First-principles data

Within HSE06, TiTaMo₅ (Fmm2) is found to have a conventional cell volume of 442.4 Å³ and a number of atoms in the cell of 28.
Within HSE06+D3(BJ), P2S3 (Pnma) is found to have a unit cell volume of 379.1 Å³, a number of formula units Z of 4 and a volume per atom of 18.95 Å³.
Within PET-OMat-S (machine-learned potential), half-Heusler TaIrGe is found to have a cell volume V of 218.6 Å³ and a number of formula units Z of 4.
ordered In₀.₇₅Ga₀.₂₅As (P4̄m2) was studied in HSEsol, where its cell volume (8 atoms) equals 209.9 Å³.
BaSrAg2SbAs (C2/m) was studied in HSE06, where its volume of the unit cell equals 680.4 Å³ and its number of formula units Z equals 4.
RbAgO (I4/mmm) was studied in PBEsol, where its volume of the conventional unit cell equals 571.4 Å³ and its number of atoms in the cell equals 24.
Within PBE, ZnLiAl (P4mm) is found to have a conventional cell volume (3 atoms) of 51.71 Å³.
Within PET-MAD-S 1.6 (machine-learned potential), In₂Al₅As₅Bi₂ (R3m) is found to have a cell volume (hexagonal axes, 42 atoms) of 1132 Å³ and a volume per atom of 26.95 Å³.
Ba5Sb2OTe (P4/mmm) was studied in r2SCAN, where its unit-cell volume equals 349.0 Å³ and its number of atoms in the cell equals 9.
Within r2SCAN, AgRhF₄ (P2₁/c) is found to have a unit cell volume (12 atoms) of 157.3 Å³.
ScAg2Zn (Fm-3m) was studied in r2SCAN, where its unit-cell volume (Z = 4) equals 278.3 Å³.
Within PBEsol, LiCuGa₂Se₃S (P1) is found to have a unit cell volume (Z = 1) of 169.7 Å³.